Simulation summary

rhombohedral ScInSe2 in No. 166 was studied in r²SCAN+rVV10, where its net moment equals 0.00 μB/formula unit. triclinic CuV3Se5 in No. 1 was studied in r²SCAN+rVV10, where its total spin moment equals 6.00 μB/formula unit. TaReSi in Ima2 was studied in r2SCAN, where its magnetic moment per formula unit equals 0.00 μB. hexagonal LaI2F in No. 194 was studied in r²SCAN+rVV10, where its total spin moment equals 0.00 μB/formula unit. rhombohedral Sn3GeTe4 in No. 160 was studied in r²SCAN+rVV10, where its total magnetic moment equals 0.00 μB/formula unit. trigonal Ta2S3 in No. 162 was studied in r²SCAN+rVV10, where its magnetic moment equals 0.00 μB per formula unit. Within r2SCAN, monoclinic LiPr2(CN2)2F3 in No. 15 (remark: 4f moments left out) is found to have a magnetic moment of 0.00 μB/formula unit. Within r2SCAN, trigonal Ho2CF2 in No. 164 (remark: 4f moments left out) is found to have a net magnetic moment of 0.00 μB per formula unit.